Compound  Symmetry  Method  Result
Hg3SiTeZr  P4/nmm  DFT-r2SCAN  bandwidth of hyperbolic dispersion 0.25 eV; CIELAB chroma 5; lightness in CIE L*a*b* colour space 76; a* (redness/greenness) -3; CIELAB b* -4; lowest of the three principal plasma energies 1.08 eV
HgIn9Ni2  P6/mmm  DFT-r2SCAN  bandwidth of hyperbolic dispersion 0.12 eV; CIELAB chroma 2; lightness in CIE L*a*b* colour space 86; a* (redness/greenness) 2; CIELAB b* -1; lowest of the three principal plasma energies 2.89 eV
Cd2Lu  P6/mmm  r²SCAN+rVV10  bandwidth of hyperbolic dispersion 0.00 eV; CIELAB chroma 11; lightness in CIE L*a*b* colour space 78; a* (redness/greenness) 7; CIELAB b* 9; lowest of the three principal plasma energies 5.40 eV
NaSbZn  P4/nmm  r²SCAN+rVV10  bandwidth of hyperbolic dispersion 0.05 eV; CIELAB chroma 6; lightness in CIE L*a*b* colour space 72; a* (redness/greenness) -1; CIELAB b* -6; integrated solar absorptance A_sol of an optically flat surface 62 %
AsPt5Tl  P4/mmm  DFT-r2SCAN  bandwidth of hyperbolic dispersion 0.00 eV; CIELAB chroma 5; lightness in CIE L*a*b* colour space 84; a* (redness/greenness) -2; CIELAB b* 4; lowest of the three principal plasma energies 2.78 eV
HfMo2  P6_3/mmc  DFT-r2SCAN  bandwidth of hyperbolic dispersion 0.00 eV; CIELAB chroma 3; lightness in CIE L*a*b* colour space 83; a* (redness/greenness) 2; CIELAB b* 3; lowest of the three principal plasma energies 4.24 eV
GeHg3  R-3m  r²SCAN+rVV10  bandwidth of hyperbolic dispersion 0.00 eV; CIELAB chroma 2; lightness in CIE L*a*b* colour space 89; a* (redness/greenness) 0.00; CIELAB b* 2; lowest of the three principal plasma energies 5.61 eV
GaLiPd  F-43m  DFT-r2SCAN  bandwidth of hyperbolic dispersion 0.00 eV; CIELAB chroma 11; lightness in CIE L*a*b* colour space 90; a* (redness/greenness) -4; CIELAB b* 10; lowest of the three principal plasma energies 6.69 eV
B4BaPt6  P-3m1  DFT-r2SCAN  bandwidth of hyperbolic dispersion 0.05 eV; CIELAB chroma 11; lightness in CIE L*a*b* colour space 74; a* (redness/greenness) -2; CIELAB b* 10; lowest of the three principal plasma energies 3.97 eV
MgTe3  Im-3m  r²SCAN+rVV10  bandwidth of hyperbolic dispersion 0.00 eV; CIELAB chroma 40; lightness in CIE L*a*b* colour space 93; a* (redness/greenness) -5; CIELAB b* 40; lowest of the three principal plasma energies 8.13 eV
CaPd2Sr2  R-3  DFT-r2SCAN  bandwidth of hyperbolic dispersion 0.00 eV; CIELAB chroma 6; lightness in CIE L*a*b* colour space 75; a* (redness/greenness) 4; CIELAB b* 5; lowest of the three principal plasma energies 2.00 eV
CInSc2 MAX phase  -  r²SCAN+rVV10  bandwidth of hyperbolic dispersion 0.34 eV; CIELAB chroma 9; lightness in CIE L*a*b* colour space 75; a* (redness/greenness) 0.00; CIELAB b* 9; lowest of the three principal plasma energies 0.66 eV
HgMg3Sr  P4/nmm  DFT-r2SCAN  bandwidth of hyperbolic dispersion 0.25 eV; CIELAB chroma 3; lightness in CIE L*a*b* colour space 88; a* (redness/greenness) 2; CIELAB b* -3; lowest of the three principal plasma energies 1.66 eV
OsPTi  P-62m  DFT-r2SCAN  bandwidth of hyperbolic dispersion 0.00 eV; CIELAB chroma 1; lightness in CIE L*a*b* colour space 77; a* (redness/greenness) 0.00; CIELAB b* -1; lowest of the three principal plasma energies 2.00 eV
Pd6AlSe2  I4mm  DFT-r2SCAN  bandwidth of hyperbolic dispersion 0.00 eV; CIELAB chroma 4; lightness in CIE L*a*b* colour space 84; a* (redness/greenness) 0.00; CIELAB b* 4; lowest of the three principal plasma energies 2.07 eV
BiLi2Pt  F-43m  DFT-r2SCAN  bandwidth of hyperbolic dispersion 0.00 eV; CIELAB chroma 13; lightness in CIE L*a*b* colour space 60; a* (redness/greenness) 9; CIELAB b* -9; lowest of the three principal plasma energies 5.84 eV
CuP2Sc  P4/nmm  r²SCAN+rVV10  bandwidth of hyperbolic dispersion 0.58 eV; CIELAB chroma 4; lightness in CIE L*a*b* colour space 74; a* (redness/greenness) 4; CIELAB b* 0.00; lowest of the three principal plasma energies 1.60 eV
B2 AlSc  Pm-3m  DFT-r2SCAN  bandwidth of hyperbolic dispersion 0.00 eV; lightness in CIE L*a*b* colour space 82; lowest of the three principal plasma energies 3.66 eV
Mo3Si4Y2  P2_1/c  DFT-r2SCAN  bandwidth of hyperbolic dispersion 0.00 eV; CIELAB chroma 1; lightness in CIE L*a*b* colour space 75; a* (redness/greenness) 0.00; CIELAB b* 1; lowest of the three principal plasma energies 1.48 eV
CRh3Th  Pm-3m  DFT-r2SCAN  bandwidth of hyperbolic dispersion 0.00 eV; CIELAB chroma 6; lightness in CIE L*a*b* colour space 73; a* (redness/greenness) -3; CIELAB b* -5; lowest of the three principal plasma energies 3.37 eV
Li2Pd2Sn  R-3m  DFT-r2SCAN  bandwidth of hyperbolic dispersion 0.00 eV; CIELAB chroma 15; lightness in CIE L*a*b* colour space 85; a* (redness/greenness) 3; CIELAB b* 14; lowest of the three principal plasma energies 5.22 eV
Cd9K2Mg8  R-3m  DFT-r2SCAN  bandwidth of hyperbolic dispersion 0.00 eV; CIELAB chroma 1; lightness in CIE L*a*b* colour space 91; a* (redness/greenness) 0.00; CIELAB b* 1; lowest of the three principal plasma energies 4.24 eV
Te2Tl  P-3m1  r²SCAN+rVV10  bandwidth of hyperbolic dispersion 0.00 eV; CIELAB chroma 1; lightness in CIE L*a*b* colour space 96; a* (redness/greenness) -1; CIELAB b* 1; lowest of the three principal plasma energies 7.08 eV
MoNbS2Se  P-1  DFT-r2SCAN  bandwidth of hyperbolic dispersion 0.00 eV; CIELAB chroma 0.00; lightness in CIE L*a*b* colour space 69; a* (redness/greenness) 0.00; CIELAB b* 0.00; lowest of the three principal plasma energies 0.58 eV